Calculated properties

We ran r2SCAN shifted to the HSE06 gap on Eu3BiV4O16 (C222) and found that its real part of the refractive index for E ∥ a at 589 nm is 2.23, its real part of the refractive index for E ∥ b at 589 nm is 2.03 and its RI at 589 nm (along c) is 1.99.
When AcRuPN (P4/nmm, no. 129) is calculated with DFT-r2SCAN, the mean atomic volume is 17 Å³/atom.
We ran DFT-r2SCAN on Zn$_2$BeO$_3$ (Imm2, no. 44) (temp. 300 K) and found that its a-axis lattice thermal conductivity is 25 W/(m·K), its lattice thermal conductivity along [010] is 23 W/(m·K) and its c-axis phonon thermal conductivity k$_{ph}$ is 21 W/(m·K).
When holes in InAlS3 (Cmc21) is calculated with HSE06 + spin-orbit coupling, the (PF/τ)_max (300 K) is 14 ×10¹⁰ W/(m K² s), the (PF/τ)_max (600 K) is 35 ×10¹⁰ W/(m K² s) and the (PF/τ)_max (900 K) is 53 ×10¹⁰ W/(m K² s).
We ran HSE06+BSE on MgB$_2$SeS$_3$ (Cm, no. 8) ((100)-plane biaxial strain: +2.25%, cell clamped out of plane) and found that its binding energy of the lowest zero-momentum exciton is 0.287 eV and its n at 589 nm including e–h interaction is 2.438.
When Mg$_2$Si$_2$GeO$_8$ (C2, no. 5) is calculated with r2SCAN+D3(BJ)-ATM, the effective mass of electrons is 0.44 mₑ.
We ran DFT-r2SCAN on Pt12CuIn3 (P4/mmm) and found that its g(E$_F$) is 0.96 per eV per atom.
We ran r2SCAN shifted to the HSE06 gap + spin-orbit coupling on BiCuP2Se6 (R-3) and found that its n(E ⊥ c) at 589 nm is 4.21 and its RI at 589 nm (along c) is 3.26.